Computed values

With r²SCAN+U, we obtain for tetragonal TiCu₆O₈ (space group #97) a unit cell volume (Z = 2) of 372.9 Å³. With r2SCAN, we obtain for tetragonal Re₂Ca₂NaKO₁₀ (space group #129) a unit cell volume of 554.9 Å³ and a number of atoms in the cell of 32. With MS2, we obtain for hexagonal Hg₂La (space group #191) a unit cell volume of 76.94 Å³ and a number of atoms in the cell of 3. Calculations on Cu2ZnPbS4 (space group I-4) with LDA yield a unit cell volume (Z = 2) of 313.8 Å³. With GFN1-xTB (tight binding), we obtain for AlInP2 (space group P-4m2) a unit cell volume (4 atoms) of 95.04 Å³ and a volume per atom of 23.76 Å³. Calculations on tetragonal TiLaBaKO₅ (space group #85) with r2SCAN yield a unit cell volume (Z = 2) of 290.3 Å³. With r²SCAN+D4, we obtain for NbOI3 (space group C2) a unit cell volume (20 atoms) of 645.0 Å³. Calculations on tetragonal CoLa₂SrO₅ (space group #140) with PBE+U yield a unit cell volume (Z = 4) of 544.3 Å³.